Compound & Theory & Unit-cell volume (Z = 4) [Å³] & Volume per atom [Å³] \\
\hline
beta-BeO & PET-OMAD-S+D3(BJ) (machine-learned potential) & 56.22 & 7.027 \\